{"compound": "Rb3RuH6", "space_group": "Fm-3m, no. 225", "system": "at a pressure of 3 GPa", "method": "PBEsol+DMFT", "largest long-lived d-shell local moment in the paramagnetic state [Bohr magnetons]": 1.048, "max. d-shell μ_inst [Bohr magnetons]": 1.476}